| formula | symmetry | case | functional | surface energy [J m⁻²] |
|---|---|---|---|---|
| Li7AgCo8C32O32(1 1 1) | Cm | no spin | DFT-r2SCAN | 0.15 |